DFT results

[r2SCAN with HSE06 band edges] chalcopyrite SnBeP2, Pr(Sn), in the growth that favours it most (remark: further charges may be stable): formation energy with the Fermi level at midgap = 2.41 eV
[r2SCAN with HSE06 band edges] ZnLaPO [P4/nmm, No. 129], V(Zn), in the growth that favours it most (remark: further charges may be stable): formation energy with the Fermi level at midgap = 0.70 eV
[r2SCAN with HSE06 band edges] SrSF [Cmce], interstitial H, in the growth that favours it most: formation energy with the Fermi level at midgap = 1.10 eV
[r2SCAN with HSE06 band edges] ordered Mg0.125Zn0.875O [P3m1, No. 156], N(O), site 1b at 1/3 2/3 0.88, in the growth that favours it most (remark: further charges may be stable): formation energy with the Fermi level at midgap = 2.41 eV
[r2SCAN with HSE06 band edges] monoclinic AlNbO4 [C2/m], N on O's site, site 4i at 0.27 0 0.17, in the growth that favours it most: formation energy with the Fermi level at midgap = 2.34 eV
[r2SCAN+rVV10 with HSE06 band edges] Bi2CaBa2 [Cmc21, No. 36], K(Ba), site 4a at 0 0.04 0, in the growth that favours it most: formation energy with the Fermi level at midgap = 0.69 eV
[r2SCAN with HSE06 band edges] quartz-type BAsO4 [P3121, No. 152], Be(B), in the growth that favours it most (remark: further charges may be stable): formation energy with the Fermi level at midgap = 0.40 eV
[r2SCAN+rVV10 with HSE06 band edges] anti-CdCl2-type Cs2O [R-3m, No. 166], Na(Cs), in the growth that favours it most: formation energy with the Fermi level at midgap = 0.28 eV
[r2SCAN with HSE06 band edges] T2-Al2MgC2, Al(i), in the growth that favours it most (remark: further charges may be stable): formation energy with the Fermi level at midgap = 5.52 eV
[r2SCAN with HSE06 band edges] CaMg(AsO4)F [C2/c], Mn on Mg's site, in the growth that favours it most: formation energy with the Fermi level at midgap = 0.30 eV
[r2SCAN with HSE06 band edges] ordered In0.5Ga0.5N [I-42d, No. 122], Sn(In), in equilibrium with the phases into which the crystal would decompose: formation energy with the Fermi level at midgap = -0.63 eV
[r2SCAN with HSE06 band edges] Cu3Ag3P2S8 [P1, No. 1], As(S), site 1a at 0.86 0.82 0.28, in the growth that favours it most (remark: further charges may be stable): formation energy with the Fermi level at midgap = 0.89 eV
[r2SCAN with HSE06 band edges] GaSr2BaO4F [I4/mcm, No. 140], N(O), in the growth that favours it most: formation energy with the Fermi level at midgap = 1.71 eV
[r2SCAN with HSE06 band edges] InZnPS [R3m, No. 160], V(S), in the growth that favours it most (remark: further charges may be stable): formation energy with the Fermi level at midgap = 1.26 eV
[r2SCAN with HSE06 band edges] diamond cubic Si [Fd-3m, No. 227], B(Si), in the growth that favours it most: formation energy with the Fermi level at midgap = 0.80 eV
[r2SCAN with HSE06 band edges] Y3LuO6 [C2, No. 5], F(O), site 4c at 0.1 0.41 0.49, in the growth that favours it most: formation energy with the Fermi level at midgap = -1.38 eV
[r2SCAN+rVV10 with HSE06 band edges] ordered Mg0.5Zn0.5Se [Pmn21, No. 31], Zn(Mg), in the growth that favours it most: formation energy with the Fermi level at midgap = 0.00 eV
[r2SCAN with HSE06 band edges] Li4CaB2O6 [Pnnm, No. 58], F(O), site 4g at 0.25 0.86 0, in the growth that favours it most (remark: further charges may be stable): formation energy with the Fermi level at midgap = 0.90 eV
[r2SCAN+rVV10 with HSE06 band edges] K3Na2SnP3 [Cmce], Ni on Sn's site, in the growth that favours it most: formation energy with the Fermi level at midgap = 1.82 eV
[r2SCAN with HSE06 band edges] In4Bi2S9 [P-3c1, No. 165], H(i), in the growth that favours it most: formation energy with the Fermi level at midgap = 0.86 eV
[r2SCAN with HSE06 band edges] InSc3S6 [R3, No. 146], V(In), in the growth that favours it most (remark: further charges may be stable): formation energy with the Fermi level at midgap = 1.80 eV
[r2SCAN+rVV10 with HSE06 band edges] Cd3TeS2 [Fdd2], S on Te's site, in the growth that favours it most: formation energy with the Fermi level at midgap = -0.04 eV
[r2SCAN with HSE06 band edges] Li6HoB3O9 [P21/c, No. 14], Li(Ho), in the growth that favours it most (remark: further charges may be stable): formation energy with the Fermi level at midgap = 0.30 eV
[r2SCAN+rVV10 with HSE06 band edges] orthorhombic Sb2Se3 [Pnma], Sn on Sb's site, site 4c at 0.36 0.25 0.96, in the growth that favours it most (remark: further charges may be stable): formation energy with the Fermi level at midgap = 0.25 eV
[r2SCAN+rVV10 with HSE06 band edges] ZrS3 [Cmcm, No. 63], Br(S), site 4c at 0 0.72 0.25, in the growth that favours it most: formation energy with the Fermi level at midgap = 0.98 eV
[r2SCAN with HSE06 band edges] diamond (C), Cr(i), in the growth that favours it most: formation energy with the Fermi level at midgap = 15.42 eV
[r2SCAN with HSE06 band edges] MgSiP2 [Pna21], As on Si's site, in the growth that favours it most: formation energy with the Fermi level at midgap = 1.35 eV
[r2SCAN with HSE06 band edges] ordered ZnSe0.75S0.25 [R3m, No. 160], S(Se), site 3a at 0 0 0.81, in the growth that favours it most: formation energy with the Fermi level at midgap = 0.07 eV
[r2SCAN with HSE06 band edges] ordered CuGaSe0.5S1.5 [C2, No. 5], Si(Ga), in the growth that favours it most: formation energy with the Fermi level at midgap = 0.65 eV
[r2SCAN with HSE06 band edges] Ag4SiO4 [P42/n, No. 86], B(Si), in equilibrium with the phases into which the crystal would decompose (remark: further charges may be stable): formation energy with the Fermi level at midgap = 0.66 eV
[r2SCAN with HSE06 band edges] PbAs2O6 [P-31m, No. 162], O(i), in the growth that favours it most: formation energy with the Fermi level at midgap = 2.78 eV
[r2SCAN+rVV10 with HSE06 band edges] In7AlP8 [F-43m], C on P's site, site 16e at 0.88 0.88 0.88, in the growth that favours it most: formation energy with the Fermi level at midgap = 2.18 eV